Compound; Symmetry; Theory; Result
CsMg2NaP2; P4mm, tetragonal; LDA; "unit cell volume 152.5 Å³; number of formula units Z 1; volume per atom 25.41 Å³"
Cd3PbTe4; Amm2, orthorhombic; PBEsol; "unit cell volume (Z = 2) 593.7 Å³; volume per atom 37.10 Å³"
Cu4MnTe3Se; Cm; PBEsol; "unit cell volume 385.8 Å³; number of atoms in the cell 18"
PtRhRu2; P4mm, tetragonal; PBE; "unit cell volume 56.88 Å³; number of atoms in the cell 4"
CdI2-type CoI2; -; rVV10; unit cell volume (Z = 1) 86.04 Å³
Cd3HgSe4; Pm-3m, cubic; HSE03; "unit cell volume 185.6 Å³; number of formula units Z 1"
Si4TaTi3; Pm, monoclinic; r2SCAN; "unit cell volume 118.3 Å³; number of formula units Z 1"
Ge2HfNi4Si2Zr2; Immm, orthorhombic; r²SCAN+rVV10; unit cell volume (22 atoms) 315.0 Å³
As2Ga4PSb; I-4, tetragonal; PBEsol; unit cell volume (16 atoms) 373.3 Å³
BaEu5Ca2Mg4; I4/mmm; PBEsol; "unit cell volume (Z = 2) 843.5 Å³; volume per atom 35.15 Å³"
Ag2LiSe2; P-3m1, trigonal; r2SCAN; "unit cell volume 104.4 Å³; number of atoms in the cell 5"
mitrofanovite Pt3Te4; R-3m; rev-vdW-DF2; "unit cell volume (hexagonal axes) 500.9 Å³; number of atoms in the cell 21"
Ga4Mn2Rh8SnZr3; P3m1, trigonal; r2SCAN; unit cell volume (18 atoms) 277.4 Å³
LiBeAs; P4/nmm; PET-OMat-S (machine-learned potential); "unit cell volume 86.82 Å³; number of atoms in the cell 6"
Na3LiZr2Se6; C2/m; PBEsol; "unit cell volume 543.1 Å³; number of formula units Z 2; volume per atom 22.63 Å³"
Ni2HgIn9; P6/mmm; r2SCAN; unit cell volume (12 atoms) 279.7 Å³
As4Hg2PbSn; I-42m, tetragonal; r²SCAN+SOC; "unit cell volume 465.5 Å³; number of atoms in the cell 16"
O2SeTm2; P6_3/mmc, hexagonal; r2SCAN; "unit cell volume (Z = 2) 164.1 Å³; volume per atom 16.41 Å³"
AlRu; P3m1, trigonal; optB86b-vdW; "unit cell volume 57.33 Å³; number of formula units Z 2"
Ga2AlSb3; Cm; MACE-MPA-0 (machine-learned potential); "unit cell volume (24 atoms) 716.2 Å³; volume per atom 29.84 Å³"
cubic SeZn; -; rSCAN; "unit cell volume 180.5 Å³; number of atoms in the cell 8"
SnSe2; P42/mnm; PBE; unit cell volume (Z = 2) 177.8 Å³
HfNbTi2Si4; Pmmm; r2SCAN; "unit cell volume 124.6 Å³; number of atoms in the cell 8"
Ni2Y5; C2/c, monoclinic; r2SCAN; unit cell volume (Z = 4) 718.5 Å³